{"compound": "K2PbOTe", "space_group": "No. 2", "method": "r²SCAN", "cell volume V [Å³]": 694.0, "number of atoms in the cell": 20}
{"compound": "La2NpO6", "space_group": "No. 70", "method": "r²SCAN", "unit cell volume (144 atoms) [Å³]": 2076}
{"compound": "CdSc3O", "space_group": "No. 221", "method": "r²SCAN", "unit-cell volume (Z = 1) [Å³]": 86.68}
{"compound": "fluorite-type NiSi2", "method": "r²SCAN", "conventional cell volume (Z = 4) [Å³]": 156.1}
{"compound": "InGe2NbO8", "space_group": "I-4m2", "method": "GGA-PBEsol", "unit-cell volume (24 atoms) [Å³]": 274.6}
{"compound": "Sr4Sb2Se", "space_group": "I-42d", "method": "r²SCAN+rVV10", "unit cell volume (28 atoms) [Å³]": 938.3, "volume per atom [Å³]": 33.51}
{"compound": "Y3Ir7B2", "space_group": "No. 166", "method": "r²SCAN", "unit-cell volume (hexagonal axes, Z = 3) [Å³]": 564.8, "volume per atom [Å³]": 15.69}
{"compound": "BaAuSi3", "space_group": "No. 107", "method": "MACE-MPA-0 (machine-learned potential)", "volume of the conventional unit cell (Z = 2) [Å³]": 210.7, "volume per atom [Å³]": 21.07}
{"compound": "SrCaTi2O6", "space_group": "No. 225", "method": "PBE+U", "unit cell volume [Å³]": 489.4, "number of atoms in the cell": 40}
{"compound": "β-quartz GeO2", "method": "PET-MAD-S 1.6 (machine-learned potential)", "unit cell volume [Å³]": 147.6, "number of formula units Z": 3}
{"compound": "MoAg6", "space_group": "No. 225", "method": "EAM (force field)", "unit cell volume [Å³]": 533.2, "number of formula units Z": 4}
{"compound": "Al4As3P", "space_group": "No. 215", "method": "GGA-PBEsol", "cell volume (8 atoms) [Å³]": 178.2}
{"compound": "GeRu2O7", "space_group": "Pnna", "method": "r²SCAN+rVV10", "unit cell volume (Z = 4) [Å³]": 403.2}
{"compound": "LaInSc2Te2", "space_group": "No. 99", "method": "PET-OMAD-S (machine-learned potential)", "unit cell volume [Å³]": 160.8, "number of atoms in the cell": 6}
{"compound": "Cd6S4SeTe", "space_group": "No. 156", "method": "MACE-MPA-0 (machine-learned potential)", "unit cell volume (Z = 1) [Å³]": 343.0}
{"compound": "MgCdIn2I6", "space_group": "No. 11", "method": "r²SCAN+rVV10", "volume of the unit cell [Å³]": 712.8, "number of formula units Z": 2}
{"compound": "SrZn2Y", "space_group": "Fm-3m", "method": "HSE", "conventional cell volume (Z = 4) [Å³]": 419.7}
{"compound": "Cu10Hg3Zn2Sn5S20", "space_group": "No. 5", "method": "r²SCAN", "cell volume [Å³]": 1657, "number of atoms in the cell": 80}
{"compound": "HgAl2Cl8", "space_group": "No. 15", "method": "r²SCAN+rVV10", "conventional cell volume (44 atoms) [Å³]": 1158, "volume per atom [Å³]": 26.32}
{"compound": "Rh2Cu", "space_group": "No. 164", "method": "GGA-PBE", "unit cell volume (Z = 1) [Å³]": 40.53, "volume per atom [Å³]": 13.51}
{"compound": "ZnTe", "method": "PET-MAD-S 1.6 (machine-learned potential)", "conventional cell volume [Å³]": 228.2, "number of formula units Z": 4}
{"compound": "Sc6WO12", "space_group": "No. 148", "method": "PET-OMAD-S (machine-learned potential)", "volume of the unit cell (hexagonal axes, 57 atoms) [Å³]": 638.2}
{"compound": "TaPd", "space_group": "No. 129", "method": "PET-OMat-S (machine-learned potential)", "volume of the conventional unit cell [Å³]": 66.69, "number of formula units Z": 2}
{"compound": "ZnCdAl4O8", "space_group": "No. 12", "method": "HISS", "conventional cell volume (28 atoms) [Å³]": 276.3, "volume per atom [Å³]": 9.868}
{"compound": "Ba21P4S14", "space_group": "No. 12", "method": "r²SCAN+rVV10", "unit cell volume (Z = 2) [Å³]": 2860, "volume per atom [Å³]": 36.67}
{"compound": "B20 OsSi", "method": "r²SCAN", "volume of the conventional unit cell (Z = 4) [Å³]": 107.8, "volume per atom [Å³]": 13.47}
{"compound": "MgZn3S4", "space_group": "No. 156", "method": "BLYP", "unit cell volume [Å³]": 175.2, "number of formula units Z": 1}
{"compound": "IrSiSe", "space_group": "No. 14", "method": "r²SCAN", "volume of the conventional unit cell (Z = 4) [Å³]": 205.3}
{"compound": "Sc2Mo3Si4", "space_group": "P21/c", "method": "r²SCAN", "conventional cell volume (18 atoms) [Å³]": 280.1, "volume per atom [Å³]": 15.56}
{"compound": "Cu2SiSeS2", "space_group": "No. 9", "method": "PET-OMAD-S (machine-learned potential)", "unit cell volume (24 atoms) [Å³]": 431.3}
{"compound": "CuAs2O4", "space_group": "P42/mbc", "method": "r²SCAN0", "volume of the unit cell (28 atoms) [Å³]": 408.5, "volume per atom [Å³]": 14.59}
{"compound": "Sc2FeIr3", "space_group": "No. 164", "method": "GGA-PBE", "unit cell volume [Å³]": 94.32, "number of atoms in the cell": 6}